Simulation summary

We ran DFT-r2SCAN on Lu at the Ta position (Lu_Ta) in amorphous tantalum-oxygen (28.6 at.% Ta and 71.4 at.% O) (arithmetic mean over sites) (remark: the same calculation in HSE06 failed its lab check; a learned potential made the glass) and found that its (-/0) acceptor level above the valence band is 1.34 eV, its (2-/-) double acceptor level above the valence band is 0.75 eV and its (2-/0) transition level above the valence band is 1.04 eV.
We ran r2SCAN+U shifted to the HSE06 gap on CaMo2O2(PO4)2 in C2/c, No. 15 and found that its n∞ is 2.27, its optical permittivity ε_opt is 5.17, its Δn (long-wavelength limit) is 0.813, its birefringence (λ = 589 nm) is 0.431 and its E_onset (direct absorption, α = 1/μm) is 1.72 eV.
We ran DFT-r2SCAN on Ca2Pd6InB in C2/m, No. 12 and found that its real part of the dielectric constant at a wavelength of 633 nm is -2.2 and its imaginary part of the dielectric function at 633 nm is 23.
We ran DFT-r2SCAN on GdMoO4F in P2_1/c, No. 14 (absolute temperature 600 K) and found that its median phonon MFP for thermal transport is 8.0 nm, its median group velocity of heat-carrying phonons is 2.4 km/s and its median phonon lifetime (heat-carrying modes) is 3.1 ps.